DFT results

PBE gives Cd₃HgS₄ (space group P4̄m2) a hole mass (harmonic mean over directions) of 0.198 m_e.